Computed values

| formula | space group | system | method | remark | result |
|---|---|---|---|---|---|
| Mg₆GaGe₂(011) | Immm | Mg termination above Ge, Mg, Mg and Ga | r2SCAN meta-GGA | - | shift of the outer Mg atoms toward the vacuum, relative to the slab midplane -0.24 Å |
| Ti₅Ge₃ | Fmmm | neutral Ge-on-Ti antisite defect (Ge_Ti) (14-fold site), titanium-rich, 32 atoms/cell | DFT (PBEsol) | - | defect formation energy 4.0 eV |
| LaNp₄O₁₂ | C2/m | - | r2SCAN meta-GGA | - | saturation magnetization 0.28 T; spin polarization P at the Fermi energy 100 % |
| Cu₇Ag | Pmmm | - | r2SCAN meta-GGA | - | bare conduction-electron plasma energy E_p 8.69 eV; Q_LSP (−ε′/ε″) at 633 nm 1.4; percentage of solar radiation absorbed by an opaque slab 19 %; daylight transmission at 10 nm thickness 41 %; spectral width of the hyperbolic regime 0.00 eV; ⟨ε_2^inter⟩ (800–2500 nm) 3.0 |
| Na₄WO₅ | P-1 | - | an optimally tuned hybrid (PBE-based) | - | tuned percentage of short-range HF exchange 25.4 %; spread of the WF selected for tuning 1.07 Å² |
| VMnIrAl | F-43m | 193Ir Mössbauer spectrum | r2SCAN meta-GGA | - | Ir isomer shift δ (vs. Ir metal) 1.10 mm/s; QS(Ir) 0.00 mm/s |
| VC2 | P6/mmm | on the lattice of VB2 | r2SCAN meta-GGA | without LO-TO splitting | highest phonon wavenumber at q = 0 (without LO–TO splitting) 422 cm-1 |
| Zr₃Cu₂Zn₇ | R-3m | - | r2SCAN meta-GGA | - | net magnetization 0.2 μ_B/atom |
| InGaAs₂ (100) [zincblende (110)] with a titanium monosilicide (110) overlayer | - | - | r2SCAN+rVV10 | - | minimum interfacial distance 2.39 Å; interfacial dipole shift -0.103 eV |
| Y₃RhGa₃ | C2/m | - | r2SCAN meta-GGA | - | bulk resistivity times mean free path along the axis where the product is largest 64.3 ×10⁻¹⁶ Ω m² |
| Mg2Ag3Ga3 | Pmmm | - | r2SCAN meta-GGA | - | electric field gradient V_zz at Mg -0.20 ×10²¹ V/m²; asymmetry parameter of the electric field gradient at Mg 0.46; Mg NQCC (absolute value) 0.943 MHz; highest NQR transition frequency for Mg 0.273 MHz |
| CdCN₂ (cadmium carbodiimide) | I-42d | ε_biax = +0.75% in the (100) plane | r2SCAN meta-GGA | - | strain-induced change in total energy 0.332 meV/atom; average in-plane stress (tensile positive) 0.438 GPa |
| LaRh₃Si₂ | Imma | - | r2SCAN meta-GGA | - | formation enthalpy -1.1 eV atom⁻¹ |
| Cs₃Ba₂USe₆ | C2/m | - | r2SCAN+rVV10 | without LO-TO splitting | highest phonon wavenumber at q = 0 (without LO–TO splitting) 180 cm-1 |
| zinc-blende boron nitride (100) with a tin monoxide (001) overlayer, fit 2 | - | - | r2SCAN+rVV10 | - | ideal work of separation (W_sep) 1.88 J/m²; minimum interfacial distance 2.32 Å; interfacial dipole shift -2.44 eV |
| MgC2 | C2/m | - | vdW-DF3-opt1 | - | cell volume per atom 12 Å³ per atom |
| CaCo₂Ga₃(110) | Cmcm | half a plane of Ga termination above half a plane of Ga and Ca | r2SCAN meta-GGA | - | surface energy per unit area 1.2 J/m² |
| RbKAuP | P21/m | - | r2SCAN with spin–orbit coupling | - | valence-band spin splitting Δ_v 0.00 meV; linear-in-k valence-band spin-splitting parameter 0.00 eV Å; CB spin splitting 0.00 meV; conduction-band spin-splitting coefficient α 0.00 eV Å |
| FeRh₄CuIn₂ | P4/mmm | neutral Fe vacancy (V_Fe), Fe-rich regime | r2SCAN meta-GGA | ends as Rh on Fe's site beside a vacancy of Rh | formation energy without structural relaxation 2.49 eV; total magnetic moment change ΔM -3.1 μ_B |
| MgInBr₃(101) | Pnma | In termination above Br, In, 2 Br and Mg | r2SCAN+rVV10 | - | energy of the lowest unoccupied surface state below the CBM 0.33 eV; mean of the two principal surface stresses (tension positive) 0.2 N/m |
| IrGe₄ | P3₁21 | substitutional Re impurity at the Ir site (Re_Ir), substitution level 1/6 | HSE06 hybrid DFT | - | average DOS within approximately ±0.4 eV of the Fermi level 0.239 states/eV per atom |
| SnCl3 | R-3 | - | r2SCAN+D3(BJ) | - | frequency of the lowest Γ-point optical mode (negative values denote imaginary frequencies) 31.72 cm-1 |
| Zr₂ZnN(010) | Cmcm | Zn termination above Zr | r2SCAN meta-GGA | - | mean of the two principal surface stresses (tension positive) 0.7 N/m |
| La4AuGe | Pnma | - | r2SCAN meta-GGA | - | cell volume per atom 30 Å³ per atom |